Simulation summary

## 2H-WS2 (P63/mmc), sheet, 2 layers
rev-vdW-DF2 results
cleavage energy E_cl: 0.38 J m⁻²

## ordered SnS0.6Se1.4 (Cm, no. 8), ultrathin sheet, 2-layer stack
PBE+D3(BJ) results
cleavage energy E_cl: 0.37 J m⁻²

## epsilon-gallium telluride, ultrathin sheet, 2-layer stack
PBEsol+D3 results
cleavage energy E_cl: 0.34 J m⁻²

## BiSbSeTe2 (C2/m, no. 12), ultrathin sheet, 1-layer-thick film
PET-MAD-S 1.6+D3(BJ) (machine-learned potential) results
cleavage energy E_cl: 0.35 J m⁻²

## SnO (Pmn21), sheet, 3 layers
rev-vdW-DF2 results
cleavage energy E_cl: 0.31 J m⁻²

## BiSbSe2Te (R3m), sheet, 1 layer
rVV10 results
cleavage energy E_cl: 0.43 J m⁻²

## 1T-hafnium disulfide (P-3m1, no. 164), ultrathin sheet, 4-layer stack
LDA results
cleavage energy E_cl: 0.21 J m⁻²

## Janus SSeSn (P3m1, no. 156), ultrathin sheet, 4-layer stack
PBE+D3(BJ) results
cleavage energy E_cl: 0.37 J m⁻²

## CdPtSb3 (I4mm, no. 107), ultrathin sheet, 3-layer stack
PBE+D3(BJ) results
cleavage energy E_cl: 0.92 J m⁻²

## PtS4Sn (P2/m, no. 10), ultrathin sheet, 1-layer-thick film
SevenNet-l3i5+D3(BJ) (machine-learned potential) results
cleavage energy E_cl: 0.45 J m⁻²

## ordered Sb2S1.5Se1.5 (Pm, no. 6), ultrathin sheet, 1-layer-thick film
PBE+D3(BJ) results
cleavage energy E_cl: 0.60 J m⁻²

## Mn2PSbSe6 (R3, no. 146), ultrathin sheet, 2-layer stack
rVV10 results
cleavage energy E_cl: 0.43 J m⁻²